We ran r2SCAN on SrCa2Au3 (101) (space group P4/mmm) (13.8 Å thin film) and found that its work function is 3.13 eV.

When Sr2Au2Bi (041) (space group Cmmm) (Au-terminated, with Sr2Bi beneath) is calculated with r²SCAN+rVV10, the work function is 3.02 eV.

When ScAg3Hg2 (001) (space group P21/m) is calculated with r2SCAN, the work function is 4.32 eV.

We ran r2SCAN on the (110) surface of Ti3ZnC (space group Pm-3m) (ending in 2 Ti over TiZnC) and found that its work function is 3.25 eV.

When Ta2Ni3Ga (0001) (space group P63/mmc) is calculated with r2SCAN, the work function is 4.28 eV.

When TaCo4Be3 (112) (space group P4/mmm) (without spin polarization) is calculated with r2SCAN, the work function is 4.78 eV.

When LuGa2 (011) (space group Imma) (Ga-terminated, with Ga and Lu beneath) is calculated with r2SCAN, the work function is 4.41 eV.

When Co3Sn2 (001) (space group Pnma) (Sn-terminated, with 3 Co beneath) is calculated with r2SCAN, the work function is 4.40 eV.

We ran r2SCAN on the (001) surface of ZrNbCu (space group P4/nmm) and found that its work function is 4.51 eV.

We ran PBEsol on RuRh3Co2 (11-20) (space group P3m1) (4.0 Å thin film) and found that its work function is 4.57 eV.

When a (100) surface slab of Ru5Rh (thickness ≈ 12 Å, indexed as {10-11} in the underlying hexagonal cell) is calculated with PBEsol, the work function is 5.19 eV.

We ran r2SCAN on the (001) surface of Sr2Pt4Ga3Al (space group P-4m2) (ending in Sr over Pt) and found that its work function is 2.05 eV.

We ran r²SCAN+rVV10 on LiBi (201) (space group P4/mmm) and found that its work function is 3.55 eV.

When PaCo2Si2 (103) (space group I4/mmm) is calculated with r2SCAN, the work function is 4.24 eV.

When a (10-10) surface slab of Mg6MnGa2 (about 14 Å thick, orientation given in the ordered crystal's axes, with aluminum in place of the outermost gallium) is calculated with r2SCAN, the work function is 3.95 eV.

In experiments on USi2 (phase not stated), the work function is 3 eV (thermionic emission). When beta-uranium disilicide (11-20) (10.0 Å thin film) is calculated with mTASK (remark: doubtful), the work function is 3.28 eV.

When ZrWMo (011) (space group Imma) (Zr-terminated, with W beneath) is calculated with r2SCAN, the work function is 3.45 eV.

When SrPd4Si (11-22) (space group P6/mmm) is calculated with r2SCAN, the work function is 3.84 eV.

We ran r2SCAN on Ta3Cr3C (111) (space group Fd-3m) (terminated by 3 Ta, with CrC3 beneath) and found that its work function is 4.17 eV.

We ran r2SCAN on Y2CuGe6 (001) (space group Amm2) (Y-terminated, with Ge beneath) and found that its work function is 2.44 eV.

When Y3Si (001) (space group Pnma) (Si-terminated, with Y beneath) is calculated with r2SCAN, the work function is 3.36 eV.

We ran HSE06 on LaAg8Te6 (11-20) (space group R-3) (7.6 Å thin film) and found that its work function is 5.40 eV.

When Er2Mg2Ru (103) (space group I4/mmm) (Mg-terminated, with Er beneath) is calculated with r2SCAN, the work function is 3.40 eV.

We ran PBEsol on BaCuSi (11-20) (space group P-6m2) (8.2 Å thin film) and found that its work function is 2.97 eV.

When CaVO3 (01-12) (space group R-3c) (CaO-terminated, with O beneath) is calculated with r2SCAN, the work function is 2.16 eV.

When Fe3Ni (112) (space group Cmmm) is calculated with r2SCAN, the work function is 4.85 eV.

We ran r2SCAN on MgZn2-type BaMg2 (10-11) (Ba-terminated, with Ba and 2 Mg beneath) and found that its work function is 2.12 eV.

We ran r²SCAN+D4 on Li2CdGe (0001) (space group P63/mmc) and found that its work function is 2.53 eV.

We ran r2SCAN on La4MgIr (100) (space group F-43m) (terminated by 2 Mg, with La beneath) and found that its work function is 3.11 eV.

We ran r2SCAN on FeSiB (11-2) (space group C2/m) and found that its work function is 4.80 eV.

We ran HSE06 on the (110) surface of Ca2MgAu (space group P4/mmm) (5.1 Å film) (remark: doubtful) and found that its work function is 2.66 eV.

We ran PBEsol on Ti2Ru5Al3 (110) (space group P2/m) (8.3 Å thin film) and found that its work function is 3.90 eV.